SnZnCa (space group F-43m) by GGA-PBEsol => Drude plasma energy (mean over directions) 2.285 eV, resistivity times mean free path, ρλ (mean over directions) 55.71 10⁻¹⁶ Ω m², Poisson's ratio (Hill average) 0.226, longitudinal speed of sound in a polycrystal 4.283 km/s, transverse speed of sound in a polycrystal 2.549 km/s, elastic Debye temperature 291.6 K
MgPd2Sc3 (space group P4/mmm), in the Sc3Pd2Zn lattice by r²SCAN => Drude plasma energy (mean over directions) 4.684 eV, Drude plasma energy (in the basal plane) 5.242 eV, Drude plasma energy (along c) 3.296 eV, resistivity times mean free path, ρλ (mean over directions) 11.45 10⁻¹⁶ Ω m², resistivity times mean free path, ρλ (in the basal plane) 9.400 10⁻¹⁶ Ω m², resistivity times mean free path, ρλ (along c) 20.28 10⁻¹⁶ Ω m²